{"formula": "ZnO", "case": "complex of a substitutional Na impurity at the Zn site and a substitutional Ag impurity at the Zn site (NaZn–AgZn)", "xc": "HSE06", "remark": "a level of Na_Zn may be missing", "pairing energy (Ag_{Zn}⁺ + Na_{Zn}⁻ ⇌ (Ag_{Zn}-Na_{Zn})⁰, isolated defects minus complex) [eV]": 0.58, "pairing energy (Ag_{Zn}⁰ + Na_{Zn}⁻ ⇌ (Ag_{Zn}-Na_{Zn})⁻, isolated defects minus complex) [eV]": 0.21, "pairing energy (Ag_{Zn}⁻ + Na_{Zn}⁻ ⇌ (Ag_{Zn}-Na_{Zn})²⁻, isolated defects minus complex) [eV]": -0.49}